DFT results

TiMoCu intermetallic in P4/nmm by r2SCAN -> volume of the unit cell 86.88 Å³, number of atoms in the cell 6, volume per atom 14.48 Å³
Nb7Ni in R-3m by HSE06 -> volume of the unit cell (hexagonal axes, 48 atoms) 814.2 Å³
HgS (mercury sulfide) in P3$_{2}$21 by PET-OMat-S (machine-learned potential) -> volume of the unit cell 166.6 Å³, number of atoms in the cell 6, volume per atom 27.76 Å³
CuBe3 in I4/mmm by r2SCAN -> volume of the unit cell (Z = 4) 140.5 Å³
OsGa$_{3}$ intermetallic in P4$_{2}$/mnm by PBEsol -> volume of the unit cell (16 atoms) 284.0 Å³, volume per atom 17.75 Å³
ZrMoN2 in R-3m by r2SCAN -> volume of the unit cell (hexagonal axes) 132.7 Å³, number of atoms in the cell 12
double perovskite Rb$_{2}$NaInF$_{6}$ by r2SCAN -> volume of the unit cell (Z = 4) 648.8 Å³, volume per atom 16.22 Å³
BiSbOS$_{2}$ in Cmc2$_{1}$ by MACE-MPA-0 (machine-learned potential) -> volume of the unit cell 458.3 Å³, number of formula units Z 4, volume per atom 22.91 Å³